{"compound": "orthorhombic Ba3Os2RuRh3P6", "space_group": "F222", "method": "PBEsol", "unit cell volume (Z = 4) [Å³]": 1164}
{"compound": "Ga7P2N4Sb", "space_group": "R3m", "method": "r²SCAN", "cell volume (hexagonal axes, 42 atoms) [Å³]": 681.5}
{"compound": "Y(OH)2I", "space_group": "P21/m", "method": "r2SCAN+rVV10", "cell volume (Z = 2) [Å³]": 170.8}
{"compound": "Cr", "space_group": "Im-3m", "method": "ADP (force field)", "conventional cell volume (2 atoms) [Å³]": 23.89}
{"compound": "cubic Cr6PdPtN2", "space_group": "Fm-3m", "method": "HSE06", "cell volume (Z = 4) [Å³]": 436.1, "volume per atom [Å³]": 10.90}
{"compound": "orthorhombic PrNi", "space_group": "Cmcm", "method": "r²SCAN", "unit-cell volume (Z = 4) [Å³]": 178.1}
{"compound": "tetragonal Ru2Al3", "space_group": "I4/mmm", "method": "PET-OMAD-S (machine-learned potential)", "volume of the conventional unit cell [Å³]": 134.3, "number of formula units Z": 2, "volume per atom [Å³]": 13.43}
{"compound": "rhombohedral ordered Rb0.5Li0.5InO2", "space_group": "R3m", "method": "r²SCAN", "unit cell volume (hexagonal axes, 24 atoms) [Å³]": 328.6}